DFT results

Calculations on tetragonal MgZn3Te4 (I-42m, no. 121) with r²SCANh yield a net moment per formula unit of 0.00 μB.